Computed values

compound & space group & method & result \\
\hline
V3RuIr6 & P21/m & DFT (r2SCAN) & field gradient Vzz (Ru) -3.40 ×10²¹ V/m²; quadrupole coupling size (Ru) 37.8 MHz; highest NQR line (Ru) 11.0 MHz \\
LaFe4B4 & P42/n & DFT (r2SCAN) & field gradient Vzz (La) 24.5 ×10²¹ V/m²; field gradient's asymmetry (La) 0.00; quadrupole coupling size (La) 122 MHz; highest NQR line (La) 26.2 MHz; field gradient Vzz (Fe) -6.33 ×10²¹ V/m²; field gradient's asymmetry (Fe) 0.41 \\
HfZr2Ge2 & P4/mbm & DFT (r2SCAN) & field gradient Vzz (Hf) -2.02 ×10²¹ V/m²; field gradient's asymmetry (Hf) 0.00; quadrupole coupling size (Hf) 164 MHz; highest NQR line (Hf) 35.2 MHz; field gradient Vzz (Zr) 1.12 ×10²¹ V/m²; field gradient's asymmetry (Zr) 0.37 \\
BiSnSe3 & P21/m & r2SCAN+rVV10 & field gradient Vzz (Bi) 4.86 ×10²¹ V/m²; field gradient's asymmetry (Bi) 0.32; quadrupole coupling size (Bi) 49.6 MHz; highest NQR line (Bi) 8.19 MHz; field gradient Vzz (Sn) 1.25 ×10²¹ V/m²; field gradient's asymmetry (Sn) 0.94 \\
Zr3Ti2Cu3 & Immm & DFT (r2SCAN) & field gradient Vzz (Ti) -1.92 ×10²¹ V/m²; field gradient's asymmetry (Ti) 0.39; quadrupole coupling size (Ti) 11.4 MHz; highest NQR line (Ti) 2.41 MHz \\
HfCoRu2B & P4/mmm & DFT (r2SCAN) & field gradient Vzz (Hf) -6.70 ×10²¹ V/m²; field gradient's asymmetry (Hf) 0.00; quadrupole coupling size (Hf) 546 MHz; highest NQR line (Hf) 117 MHz; field gradient Vzz (Co) -4.27 ×10²¹ V/m²; field gradient's asymmetry (Co) 0.00 \\
ZrTiGa2 & P4/mmm & DFT (r2SCAN) & field gradient Vzz (Zr) 1.69 ×10²¹ V/m²; field gradient's asymmetry (Zr) 0.27; quadrupole coupling size (Zr) 7.20 MHz; highest NQR line (Zr) 2.13 MHz; field gradient Vzz (Ti) 2.16 ×10²¹ V/m²; field gradient's asymmetry (Ti) 0.25 \\
Na2MnFe2(PO4)3 & C2/c & r2SCAN+U & field gradient Vzz (Mn) 3.16 ×10²¹ V/m²; field gradient's asymmetry (Mn) 0.58; quadrupole coupling size (Mn) 25.2 MHz; highest NQR line (Mn) 7.14 MHz; field gradient Vzz (Fe) 6.33 ×10²¹ V/m²; field gradient's asymmetry (Fe) 0.30 \\
PaPSe & I4/mmm & DFT (r2SCAN) & field gradient Vzz (P) 9.51 ×10²¹ V/m²; field gradient's asymmetry (P) 0.94; field gradient Vzz (Se) -3.66 ×10²¹ V/m²; field gradient's asymmetry (Se) 0.01 \\
Ca2Rh3As & R-3m & DFT (r2SCAN) & field gradient Vzz (As) -2.50 ×10²¹ V/m²; field gradient's asymmetry (As) 0.00; quadrupole coupling size (As) 18.8 MHz; highest NQR line (As) 9.40 MHz \\
Ti6C3O2N & C2/m & DFT (r2SCAN) & field gradient Vzz (O) -0.51 ×10²¹ V/m²; field gradient's asymmetry (O) 0.34; quadrupole coupling size (O) 0.318 MHz; highest NQR line (O) 0.093 MHz; field gradient Vzz (N) -0.45 ×10²¹ V/m²; field gradient's asymmetry (N) 0.70 \\
Fe3NiAs4 & Pm & DFT (r2SCAN) & field gradient Vzz (Ni) 1.24 ×10²¹ V/m²; field gradient's asymmetry (Ni) 0.77; quadrupole coupling size (Ni) 4.86 MHz; highest NQR line (Ni) 2.66 MHz \\
SrAuSb & P63/mmc & r2SCAN+rVV10 & field gradient Vzz (Sr) 0.19 ×10²¹ V/m²; field gradient's asymmetry (Sr) 0.00; quadrupole coupling size (Sr) 1.41 MHz; highest NQR line (Sr) 0.236 MHz; field gradient Vzz (Sb) -23.0 ×10²¹ V/m²; field gradient's asymmetry (Sb) 0.00 \\
Th3Co3Sb4 & I-43d & DFT (r2SCAN) & field gradient Vzz (Th) 16.3 ×10²¹ V/m²; field gradient's asymmetry (Th) 0.00; quadrupole coupling size (Th) 1228 MHz; highest NQR line (Th) 368 MHz; field gradient Vzz (Co) -1.51 ×10²¹ V/m²; field gradient's asymmetry (Co) 0.00 \\
B11 TiAg & P4/nmm & DFT (r2SCAN) & field gradient Vzz (Ti) 2.65 ×10²¹ V/m²; field gradient's asymmetry (Ti) 0.02; quadrupole coupling size (Ti) 15.9 MHz; highest NQR line (Ti) 3.40 MHz; field gradient Vzz (Ag) -5.98 ×10²¹ V/m²; field gradient's asymmetry (Ag) 0.02 \\
CaRuF5 & P21/c & DFT (r2SCAN) & field gradient Vzz (Ca) -1.96 ×10²¹ V/m²; field gradient's asymmetry (Ca) 0.38; quadrupole coupling size (Ca) 1.93 MHz; highest NQR line (Ca) 0.408 MHz; field gradient Vzz (Ru) -18.7 ×10²¹ V/m²; field gradient's asymmetry (Ru) 0.11 \\
TlSr2YBr8 & P2/m & r2SCAN+rVV10 & field gradient Vzz (Tl) 8.94 ×10²¹ V/m²; field gradient's asymmetry (Tl) 1; field gradient Vzz (Sr) 2.14 ×10²¹ V/m²; field gradient's asymmetry (Sr) 0.97; quadrupole coupling size (Sr) 15.8 MHz; highest NQR line (Sr) 2.42 MHz \\
AgSbCl6 & P42/m & r2SCAN+rVV10 & field gradient Vzz (Ag) 3.81 ×10²¹ V/m²; field gradient's asymmetry (Ag) 0.00; field gradient Vzz (Sb) -3.07 ×10²¹ V/m²; field gradient's asymmetry (Sb) 0.07; quadrupole coupling size (Sb) 40.3 MHz; highest NQR line (Sb) 12.1 MHz \\
C14H11NO3S & P-1 & r2SCAN+rVV10 & field gradient Vzz (N) -6.14 ×10²¹ V/m²; field gradient's asymmetry (N) 0.31; quadrupole coupling size (N) 3.03 MHz; highest NQR line (N) 2.51 MHz; field gradient Vzz (S) 15.6 ×10²¹ V/m²; field gradient's asymmetry (S) 0.41 \\
Ni2Pt2Zn3 & C2/m & DFT (r2SCAN) & field gradient Vzz (Ni) -0.40 ×10²¹ V/m²; field gradient's asymmetry (Ni) 0.00; quadrupole coupling size (Ni) 1.57 MHz; highest NQR line (Ni) 0.785 MHz \\
KPuO3 & Pm-3m & r2SCAN+U & field gradient Vzz (K) 0.00 ×10²¹ V/m²; field gradient Vzz (Pu) 0.00 ×10²¹ V/m²; field gradient Vzz (O) 5.29 ×10²¹ V/m²; field gradient's asymmetry (O) 0.00; quadrupole coupling size (O) 3.27 MHz; highest NQR line (O) 0.982 MHz \\
TaPt2Cu2 & C2/m & DFT (r2SCAN) & field gradient Vzz (Ta) 19.5 ×10²¹ V/m²; quadrupole coupling size (Ta) 1494 MHz; highest NQR line (Ta) 320 MHz; field gradient Vzz (Cu) -2.43 ×10²¹ V/m²; field gradient's asymmetry (Cu) 0.76 \\
HfB2O5 & P21/c & DFT (r2SCAN) & field gradient Vzz (Hf) 20.5 ×10²¹ V/m²; field gradient's asymmetry (Hf) 0.71; quadrupole coupling size (Hf) 1671 MHz; highest NQR line (Hf) 339 MHz \\
BaPt3In4 & P4/mmm & DFT (r2SCAN) & field gradient Vzz (Ba) 10.9 ×10²¹ V/m²; field gradient's asymmetry (Ba) 0.00; quadrupole coupling size (Ba) 62.3 MHz; highest NQR line (Ba) 31.2 MHz; field gradient Vzz (In) 2.86 ×10²¹ V/m²; field gradient's asymmetry (In) 0.28 \\
RbTl4F12 & Im-3m & DFT (r2SCAN) & field gradient Vzz (Rb) 0.00 ×10²¹ V/m²; field gradient Vzz (Tl) -6.40 ×10²¹ V/m²; field gradient's asymmetry (Tl) 0.00; field gradient Vzz (F) 17.0 ×10²¹ V/m²; field gradient's asymmetry (F) 0.06 \\
Ag3TiBr2F6 & C2/m & DFT (r2SCAN) & field gradient Vzz (Ti) 1.92 ×10²¹ V/m²; field gradient's asymmetry (Ti) 0.80; quadrupole coupling size (Ti) 11.5 MHz; highest NQR line (Ti) 2.29 MHz; field gradient Vzz (Br) 23.1 ×10²¹ V/m²; field gradient's asymmetry (Br) 0.22 \\
Tb5Tl3 & P63/mcm & DFT (r2SCAN) & field gradient Vzz (Tl) 38.8 ×10²¹ V/m²; field gradient's asymmetry (Tl) 0.04 \\
Tl2InVBr6 & P-1 & r2SCAN+U+rVV10 & field gradient Vzz (V) 6.69 ×10²¹ V/m²; field gradient's asymmetry (V) 0.47; quadrupole coupling size (V) 8.41 MHz; highest NQR line (V) 1.76 MHz \\
AgCu2O2(SO4)2 & C2/m & DFT (r2SCAN) & field gradient Vzz (Ag) -1.64 ×10²¹ V/m²; field gradient's asymmetry (Ag) 0.09; field gradient Vzz (Cu) -16.1 ×10²¹ V/m²; field gradient's asymmetry (Cu) 0.21; quadrupole coupling size (Cu) 85.6 MHz; highest NQR line (Cu) 43.1 MHz \\
Mg2ZnSi & Amm2 & DFT (r2SCAN) & field gradient Vzz (Zn) 5.86 ×10²¹ V/m²; field gradient's asymmetry (Zn) 0.29; quadrupole coupling size (Zn) 17.3 MHz; highest NQR line (Zn) 5.10 MHz; field gradient Vzz (Si) -1.95 ×10²¹ V/m²; field gradient's asymmetry (Si) 0.52 \\
Mg8IrCu2 & C2/m & DFT (r2SCAN) & field gradient Vzz (Cu) 1.65 ×10²¹ V/m²; field gradient's asymmetry (Cu) 0.72; quadrupole coupling size (Cu) 8.78 MHz; highest NQR line (Cu) 4.75 MHz \\
V6AuGe & Pm-3 & DFT (r2SCAN) & field gradient Vzz (V) 1.71 ×10²¹ V/m²; field gradient's asymmetry (V) 0.88; quadrupole coupling size (V) 2.15 MHz; highest NQR line (V) 0.422 MHz; field gradient Vzz (Ge) 1.40 ×10²¹ V/m²; field gradient's asymmetry (Ge) 0.00 \\